{"formula": "Rb3Na2Lu5O10", "sg": "R-3m", "xc": "r2SCAN meta-GGA", "enthalpy of formation [eV atom⁻¹]": -3.0}
{"formula": "monoclinic CrFeS₃", "sg": "C2/m", "xc": "r2SCAN meta-GGA", "computed direct gap E_g^dir [eV]": 0.85}
{"formula": "AlN", "case": "-2% isotropic strain within the (0001) plane", "xc": "GGA-PBEsol", "minimum optical phonon frequency ω_min at the Γ point (imaginary modes negative) [cm^-1]": 224.5, "isotropic average of the lattice thermal conductivity tensor at room temperature [W m⁻¹ K⁻¹]": 363.1, "lattice thermal conductivity perpendicular to the c axis at room temperature [W m⁻¹ K⁻¹]": 375.0, "phonon thermal conductivity along the c-axis at room temperature [W m⁻¹ K⁻¹]": 339.5, "isotropic average of the lattice thermal conductivity tensor at room temperature in the absence of isotopic disorder [W m⁻¹ K⁻¹]": 363.7, "experiment": "AlN (P63mc): thermal conductivity = 2.5 W/(cm K) (single crystal, 300 K, grown by sublimation); unstrained AlN (P63mc): thermal conductivity = 260 W/(m K) (substrate ceramic); unstrained AlN (wurtzite, P63mc): thermal conductivity = 260 W/(m K)"}
{"formula": "triclinic ordered Mg₀.₅Cd₀.₅Se₂C₂N₂", "sg": "P1̄", "xc": "r2SCAN meta-GGA", "remark": "without LO-TO splitting", "highest Γ-point phonon frequency [cm^-1]": 2162}
{"formula": "Lu6NiCu5Si6", "sg": "P-62m", "xc": "r2SCAN, from the optical spectrum", "plasma frequency ω_p of the free electrons [eV]": 2.86}
{"formula": "t-O₂Zr(100) surface", "case": "5.4 Å thick layer", "xc": "r2SCAN+rVV10", "surface electron affinity χ [eV]": 2.0, "experiment": "O2Zr (phase not stated): surface electron affinity = 2.4 eV"}
{"formula": "orthorhombic AlK₃Sb₂", "sg": "Ibam", "xc": "r2SCAN+rVV10", "density ρ [g/cc]": 2.91, "decomposition energy ΔE_d (compound minus competing phases) [meV per atom]": -10, "E_coh per atom [eV atom⁻¹]": 2.58}
{"formula": "tetragonal ordered Ga₀.₅Al₀.₅Sb", "sg": "I4̄2d", "xc": "vdW-DF-cx", "harmonic average of the effective mass of holes over crystal directions [m_0]": 0.109}
{"formula": "AlAs₂B", "case": "slab cut parallel to the (112̄0) plane, ~9 Å thick ({110} of the parent cubic lattice), outermost As replaced by P", "xc": "HSE06 hybrid DFT", "computed energy gap [eV]": 1.0}
{"formula": "monoclinic BaP₃", "sg": "P2₁/c", "xc": "r2SCAN+rVV10", "4-phonon to total scattering rate ratio for heat-carrying modes (phonon BTE, r2SCAN, 300 K) [%]": 6, "highest principal lattice thermal conductivity (LTC) at room temperature from an r2SCAN phonon BTE calculation [W m⁻¹ K⁻¹]": 2.18}
{"formula": "cristobalite-type AsBO₄", "sg": "I4̄", "case": "pressurized to 10 GPa", "xc": "GGA-PBEsol", "minimum optical phonon frequency ω_min at the Γ point (imaginary modes negative) [cm^-1]": 243.6, "isotropic average of the lattice thermal conductivity tensor at room temperature [W m⁻¹ K⁻¹]": 31.47, "lattice thermal conductivity perpendicular to the c axis at room temperature [W m⁻¹ K⁻¹]": 29.55, "phonon thermal conductivity along the c-axis at room temperature [W m⁻¹ K⁻¹]": 35.30, "isotropic average of the lattice thermal conductivity tensor at room temperature in the absence of isotopic disorder [W m⁻¹ K⁻¹]": 31.58}
{"formula": "orthorhombic perovskite CdF₃K", "xc": "r2SCAN meta-GGA", "computed direct gap E_g^dir [eV]": 4.11}